Calculated properties

Within r²SCAN+rVV10, rhombohedral KSe₂Tm (R3̄m, no. 166) is found to have a nearest-neighbour Tm–Se distance of 2.83 angstrom and a nearest-neighbour K–Se distance of 3.25 angstrom.
Fr2NaYF6 (Fm-3m) was studied in r2SCAN, where its nearest-neighbour Y–F distance equals 2.18 angstrom, its nearest-neighbour Na–F distance equals 2.39 angstrom and its nearest-neighbour Fr–F distance equals 3.23 angstrom.
Within r2SCAN, cubic Mg₃P₈Si₆ (P4₃32, no. 212) is found to have a nearest-neighbour Si–P distance of 2.23 angstrom and a nearest-neighbour Mg–P distance of 2.51 angstrom.
Within r²SCAN+rVV10, rhombohedral LiPmTe₂ (R3̄m, no. 166) is found to have a nearest-neighbour Li–Te distance of 3.06 angstrom and a nearest-neighbour Pm–Te distance of 3.14 angstrom.
Within r2SCAN, tetragonal Pt₄Sn₃Sr₂Ti (P4̄m2, no. 115) is found to have a nearest-neighbour Pt–Sn distance of 2.64 angstrom, a nearest-neighbour Ti–Pt distance of 2.66 angstrom and a nearest-neighbour Sr–Sn distance of 3.47 angstrom.
orthorhombic Li₂MnSe₄Si (Pmn2₁, no. 31) was studied in r2SCAN, where its nearest-neighbour Si–Se distance equals 2.27 angstrom, its nearest-neighbour Li–Se distance equals 2.51 angstrom and its nearest-neighbour Mn–Se distance equals 2.52 angstrom.
Sr2PaP3 (C2/m) was studied in r²SCAN+rVV10, where its nearest-neighbour Pa–P distance equals 2.78 angstrom and its nearest-neighbour Sr–P distance equals 2.97 angstrom.
Within r2SCAN, tetragonal NiPt₉V₂ (P4/mmm, no. 123) is found to have a nearest-neighbour V–Pt distance of 2.68 angstrom, a nearest-neighbour Ni–Pt distance of 2.74 angstrom and a shortest Pt–Pt distance of 2.74 angstrom.
Within r2SCAN, hexagonal CoGaHf (P6̄2m, no. 189) is found to have a nearest-neighbour Co–Ga distance of 2.46 angstrom and a nearest-neighbour Hf–Co distance of 2.68 angstrom.
Within r2SCAN, hexagonal Co₃Ga₂Nd (P6/mmm, no. 191) is found to have a shortest Co–Co distance of 2.45 angstrom, a nearest-neighbour Co–Ga distance of 2.47 angstrom and a nearest-neighbour Nd–Co distance of 2.83 angstrom.
monoclinic ErRb₃Sc₂Se₆ (C2/m, no. 12) was studied in r²SCAN+rVV10, where its nearest-neighbour Sc–Se distance equals 2.75 angstrom, its nearest-neighbour Er–Se distance equals 2.83 angstrom and its nearest-neighbour Rb–Se distance equals 3.33 angstrom.
Within r²SCAN+rVV10, monoclinic AsBaGa₂ (Cm, no. 8) is found to have a nearest-neighbour Ga–As distance of 2.51 angstrom, a shortest Ga–Ga distance of 2.52 angstrom and a nearest-neighbour Ba–Ga distance of 3.12 angstrom.
triclinic Cl₆I₅Ta (P1̄, no. 2) was studied in r²SCAN+rVV10, where its nearest-neighbour Ta–Cl distance equals 2.34 angstrom and its shortest I–I distance equals 2.72 angstrom.
tetragonal AlCu₄Sc₅ (P4/mmm, no. 123) was studied in r2SCAN, where its nearest-neighbour Sc–Cu distance equals 2.78 angstrom and its nearest-neighbour Sc–Al distance equals 2.94 angstrom.
Within r²SCAN+U, CaFeCmHfO6 (F-43m) is found to have a nearest-neighbour Fe–O distance of 1.96 angstrom, a nearest-neighbour Hf–O distance of 2.02 angstrom, a nearest-neighbour Ca–O distance of 2.82 angstrom and a closest curium–oxygen separation of 2.82 angstrom.
trigonal Na₆OPo₂ (P3̄m1, no. 164) was studied in r2SCAN, where its nearest-neighbour Na–O distance equals 2.28 angstrom and its nearest-neighbour Na–Po distance equals 3.35 angstrom.
Within r²SCAN+rVV10, orthorhombic AgBaScSe₃ (Cmcm, no. 63) is found to have a nearest-neighbour Ag–Se distance of 2.57 angstrom, a nearest-neighbour Sc–Se distance of 2.81 angstrom and a nearest-neighbour Ba–Se distance of 3.21 angstrom.
rhombohedral Ca₂InMg₃ (R3̄m, no. 166) was studied in r2SCAN, where its shortest Mg–Mg distance equals 3.05 angstrom, its nearest-neighbour Mg–In distance equals 3.09 angstrom and its nearest-neighbour Ca–In distance equals 3.57 angstrom.
Bi2Te3 (R-3c) was studied in r²SCAN+rVV10, where its nearest-neighbour Bi–Te distance equals 3.12 angstrom.
monoclinic Co₃Ni₂O₁₆Te₃ (Cm, no. 8) was studied in r²SCAN+U, where its nearest-neighbour Co–O distance equals 1.86 angstrom, its nearest-neighbour Te–O distance equals 1.87 angstrom and its nearest-neighbour Ni–O distance equals 2.01 angstrom.
tetragonal Co₄Ge₇Ti₄ (I4/mmm, no. 139) was studied in r2SCAN, where its nearest-neighbour Co–Ge distance equals 2.36 angstrom, its shortest Ge–Ge distance equals 2.48 angstrom and its nearest-neighbour Ti–Ge distance equals 2.58 angstrom.
Within r2SCAN, Ba2AsF7 (C2/c) is found to have a nearest-neighbour As–F distance of 1.81 angstrom and a nearest-neighbour Ba–F distance of 2.58 angstrom.
Within r2SCAN, Eu2O2Br (C2/m) is found to have a nearest-neighbour Eu–O distance of 2.25 angstrom and a nearest-neighbour Eu–Br distance of 3.28 angstrom.
Within r²SCAN+rVV10, monoclinic Rb₃ScTe₆Y₂ (C2/m, no. 12) is found to have a nearest-neighbour Sc–Te distance of 2.98 angstrom, a nearest-neighbour Y–Te distance of 3.09 angstrom and a nearest-neighbour Rb–Te distance of 3.58 angstrom.